First-principles data

Task: estimate the DFT (r2SCAN) result for Ni₉Rh₂O₁₃ (C2/m).
Answer: largest atomic magnetic moment 1.60 Bohr magnetons, volume magnetization μ0M 0.00 T, absolute value of the spin polarization at EF 0.00 % and lowest energy among non-FM spin configurations, referenced to FM -97 meV per magnetic atom

Q: What does r2SCAN+DMFT at 600 K with a fixed double counting, paramagnetic give for NbVN₂ (P6₃/mmc) (double counting: fixed, bands: r2scan, kelvin: 600)?
A: The paramagnetic DMFT band gap is 0.0 eV and the largest persistent on-site moment along one axis in the paramagnetic DMFT solution is 0.93 Bohr magnetons.

Task: estimate the DFT (r2SCAN) result for Sr2Ag2Al (Fdd2).
Answer: interband imaginary permittivity ε″ at 3 eV 3.9 and interband imaginary permittivity ε″ at 5 eV 3.6

Q: What does r2SCAN with HSE06 band edges give for Mg on Sc's site in Sc2WO6 (P42/mnm) (remark: further charges may be stable)?
A: The emission linewidth at 300 K for electron capture by the 0 charge state is 0.71 eV.